DFT results

r²SCAN+rVV10 with HSE06 band edges run on B1 terbium monotelluride (100) deposited on cubic hafnium oxide (111) (remark: this method failed a lab check: a barrier's change between two metals on one substrate; 4f levels left out) finished: barrier height ΦBn = 0.35 eV, barrier height ΦBp = 5.08 eV
r²SCAN+rVV10 with HSE06 band edges run on cubic yttrium hexaboride (110) deposited on orthorhombic strontium hafnate (001) (remark: this method failed a lab check: a barrier's change between two metals on one substrate) finished: barrier height ΦBn = 2.36 eV, barrier height ΦBp = 3.38 eV
r²SCAN+rVV10 with HSE06 band edges run on CuZn(110) deposited on BaO-terminated barium titanate (001) finished: barrier height ΦBn = 1.36 eV
r²SCAN+rVV10 with HSE06 band edges run on P-6m2 MoP(0001) on R3m GeTe(11-20) (remark: this method failed a lab check: a barrier's change between two metals on one substrate) finished: barrier height ΦBn = 0.149 eV
r²SCAN+rVV10 with HSE06 band edges run on CuAu-type NbIr(101) deposited on orthorhombic disilicon dinitride oxide (010) (remark: this method failed a lab check: a barrier's change between two metals on one substrate) finished: barrier height ΦBn = 3.85 eV, barrier height ΦBp = 2.80 eV
r²SCAN with HSE06 band edges run on antimony–CdZnTe2(110) interface (remark: this method failed a lab check: a barrier's change between two contacts on one III–V crystal; this method failed a lab check: a barrier's change between two nitrides or other such compounds on Si or Ge) finished: barrier height ΦBn = 0.910 eV, barrier height ΦBp = 0.567 eV
r²SCAN+rVV10 with HSE06 band edges run on cubic erbium antimonide (100) deposited on tetragonal InGaP2(100) [zincblende (110)] (remark: this method failed a lab check: a barrier's change between two metals on one substrate; 4f levels left out) finished: barrier height ΦBn = 1.00 eV, barrier height ΦBp = 0.78 eV
r²SCAN with HSE06 band edges run on ScCo2 on 6H-SiC(0001) (remark: this method failed its lab check) finished: barrier height ΦBn = 1.36 eV, barrier height ΦBp = 1.55 eV